Computed values

Calculations on the (11-20) surface of TiTaNb2C3 in R3m (6.2 Å film) with DFT-r2SCAN yield a work function φ of 3.50 eV.
Calculations on the (100) surface of Ta2NbB2 in P4/mbm with DFT-r2SCAN yield a work function φ of 4.12 eV.
With DFT-r2SCAN, we obtain for the (110) facet of tetragonal Mn8 Sn5 Ti7 in I4/m a work function φ of 3.77 eV.
Calculations on the (111) surface of Ni2Zn3Ge in Fd-3m (ending in half a plane of Ge over 3 Zn) with DFT-r2SCAN yield a work function φ of 4.15 eV.